Task: estimate the r2SCAN+U, at 300 K with vibrations result for Sr9Ni7O21 (space group #167).
Answer: atomic volume at room temperature with phonon contributions (r2SCAN+U) 12.70 Å³/atom